DFT results

r2SCAN predicts that Sr2AuGa3 (space group P-6m2) has a net spin moment (with spin-orbit coupling) of 0.48 μB per formula unit. r2SCAN gives BaMgIrIn$_2$ (space group P4/mmm, no. 123) a net spin moment (with spin-orbit coupling) of 0.52 μB per formula unit. r2SCAN predicts that Sc$_5$Ir$_6$Sn (space group Immm, no. 71) has a net spin moment (with spin-orbit coupling) of 0.00 μB per formula unit. r2SCAN gives Sc$_6$IrTe$_2$ (space group P$\bar{6}$2m, no. 189) a net spin moment (with spin-orbit coupling) of 0.88 μB per formula unit. r2SCAN predicts that Ni21Sn2B6 (space group Fm-3m) has a net spin moment (with spin-orbit coupling) of 1.70 μB per formula unit. r2SCAN predicts that La$_6$Co$_{13}$Pb (space group I4/mcm, no. 140) has a net spin moment (with spin-orbit coupling) of 20.74 μB per formula unit. r2SCAN+U predicts that W2(HPO4)3(PO4) (space group P1) has a net spin moment (with spin-orbit coupling) of 2.92 μB per formula unit. r2SCAN gives Pu$_2$O$_5$ (space group C2/c, no. 15) a net spin moment (with spin-orbit coupling) of 5.72 μB per formula unit. r2SCAN+U gives Rb3ThU2O9 (space group P3m1) a net spin moment (with spin-orbit coupling) of 0.94 μB per formula unit. r2SCAN+rVV10 gives Ba8PtN2 (space group C2/c) a net spin moment (with spin-orbit coupling) of 0.40 μB per formula unit. r2SCAN+rVV10 gives NTe$_2$O$_7$ (space group Pnma, no. 62) a net spin moment (with spin-orbit coupling) of 1.00 μB per formula unit. r2SCAN gives La$_4$RuSn$_3$ (space group Pmm2, no. 25) a net spin moment (with spin-orbit coupling) of 0.77 μB per formula unit. r2SCAN+U gives AcNp$_2$O$_8$ (space group Cm, no. 8) a net spin moment (with spin-orbit coupling) of 0.92 μB per formula unit.